{"formula": "AuBaSi3", "sg": "I4mm", "xc": "HSE06", "formation energy [eV/atom]": -0.4}
{"formula": "Sc2V2Ge2C", "sg": "I4/mmm", "xc": "r2SCAN", "nearest neighbours (V–C) [Å]": 1.99, "nearest neighbours (Sc–C) [Å]": 2.27, "nearest neighbours (V–Ge) [Å]": 2.70}
{"formula": "ordered Mg0.5Zn0.5Te", "sg": "R3m", "case": "at 300 K", "xc": "r2SCAN+rVV10", "lattice thermal conductivity (a) [W/(m K)]": 9.9, "lattice thermal conductivity (b) [W/(m K)]": 9.9, "lattice thermal conductivity (c) [W/(m K)]": 9.0}
{"formula": "Ge2LaPd", "sg": "Cmcm", "xc": "r2SCAN", "mean phonon frequency (La) [cm-1]": 99, "mean phonon frequency (Pd) [cm-1]": 131, "mean phonon frequency (Ge) [cm-1]": 149}
{"formula": "Ag8Ga", "sg": "I4/mmm", "xc": "AM05", "density of states within about 0.2 eV of the Fermi level [states/eV per atom]": 0.303}
{"formula": "CaInNbO5", "sg": "C2/c", "xc": "r2SCAN + spin-orbit coupling", "valence spin splitting [meV]": 0.00, "valence spin splitting coefficient α [eV Å]": 0.00, "conduction spin splitting [meV]": 0.00, "conduction spin splitting coefficient α [eV Å]": 0.00}
{"formula": "MoVSe4", "sg": "P-6m2", "xc": "rVV10", "remark": "without LO-TO splitting", "highest zone-center phonon [cm-1]": 327}
{"formula": "FeO3Tm", "sg": "Pnma", "xc": "revPBE", "remark": "4f moments left out", "spin moment of Fe [μB]": 3.58}
{"formula": "RbSb", "sg": "P2_12_12_1", "case": "on the r2SCAN+rVV10 structure", "lab value": "band gap 0.88 eV", "xc": "G0W0 from PBE", "calculated band gap [eV]": 1.2}
{"formula": "AlCCa", "sg": "R-3m", "xc": "r2SCAN+rVV10", "mean Bader basin volume (Ca) [Å³]": 16.6, "mean Bader basin volume (Al) [Å³]": 4.9, "mean Bader basin volume (C) [Å³]": 22.2}
{"formula": "CoCsHfS3", "sg": "P2_1/m", "xc": "r2SCAN", "mean Bader charge (Cs) [e]": 0.82, "mean Bader charge (Co) [e]": 0.57, "mean Bader charge (Hf) [e]": 2.18, "mean Bader charge (S) [e]": -1.19}
{"formula": "B2 ScZn", "case": "scandium–zinc anti-site defect pair, charge: 0", "xc": "r2SCAN", "energy to exchange two nearby atoms [eV]": 2.12}
{"formula": "As2O7Ti", "sg": "C2/c", "case": "at 300 K", "xc": "r2SCAN", "cubic forces at classical thermal displacements percent of harmonic": 15, "four phonon percent of heat carrying phonons scattering": 10, "tunnelling percent of conductivity": 7}
{"formula": "CoPtTiW", "sg": "Pmmm", "case": "Ir replacing Pt (Ir(Pt)), 1 in 8", "xc": "r2SCAN", "density of states within about 0.4 eV of the Fermi level [states/eV per atom]": 0.841}
{"formula": "Au2Br11Cs3", "sg": "P2_1/c", "xc": "r2SCAN+rVV10 shifted to the HSE06 gap", "refractive index at 589 nm (along b)": 2.37, "refractive index at 589 nm (at 24° from c)": 2.41, "refractive index at 589 nm (at 28° from a)": 2.51}
{"formula": "La6S2SeTe3", "sg": "C2/m", "xc": "r2SCAN+rVV10", "formation energy [eV/atom]": -2.1}
{"formula": "BeS", "sg": "P63mc", "xc": "r2SCAN", "vibrational free energy (50 K) [meV/atom]": 75, "vibrational free energy (100 K) [meV/atom]": 75, "vibrational free energy (200 K) [meV/atom]": 69, "vibrational free energy (298 K) [meV/atom]": 57, "vibrational free energy (600 K) [meV/atom]": -14, "vibrational free energy (1000 K) [meV/atom]": -162}
{"formula": "orthorhombic Ca2Sn (100) grown on rhombohedral Ba2PCl (01-12)", "xc": "r2SCAN+rVV10", "work of separation [J/m²]": 0.866, "shortest distance across [Å]": 2.67, "interface dipole [eV]": 1.91}
{"formula": "CsAlSe3", "sg": "Cc", "case": "+1.6% biaxial strain in the (001) plane", "xc": "PET-OMAD-S (machine-learned potential)", "lowest optical phonon at the zone centre (negative if imaginary) [cm⁻¹]": 22.88}
{"formula": "zircon-type O4SiZr", "case": "pair made of an interstitial H atom and La replacing Zr (H(i)–La(Zr))", "xc": "HSE06", "binding energy (positive if they attract) (Fermi level at the valence band's top) [eV]": 0.12, "binding energy (positive if they attract) (Fermi level at mid-gap) [eV]": 0.48, "binding energy (positive if they attract) (Fermi level at the host's own trapped electron's level) [eV]": -0.04, "binding energy (positive if they attract) (between neutral defects) [eV]": 5.81}
{"formula": "AgAuIn", "sg": "I4mm", "xc": "r2SCAN", "shear modulus [GPa]": 14.3, "Young's modulus [GPa]": 40.8, "Poisson ratio": 0.42, "density [g/cm³]": 12.1, "hydrostatic bulk modulus [GPa]": 84.7, "universal anisotropy index": 5.7}
{"formula": "PS2Te3Y6", "sg": "C2/m", "xc": "r2SCAN+rVV10", "permittivity at 633 nm (ε1)": 4.3, "permittivity at 633 nm (ε2)": 13}
{"formula": "C9H16ClCuNO8", "sg": "P-1", "xc": "r2SCAN+rVV10 shifted to the HSE06 gap", "onset of direct absorption at 1 per μm [eV]": 4.28, "calculated onset above band gap [eV]": 0.03, "onset of direct absorption at 10 per μm [eV]": 6.14, "direct absorption at 589 nm [per μm]": 0.00, "efficiency of an ideal solar cell 0.5 μm thick by direct absorption [%]": 0.0}
{"formula": "Ti6Au2ON", "sg": "Fm-3m", "xc": "r2SCAN", "density [g/cm³]": 8.47}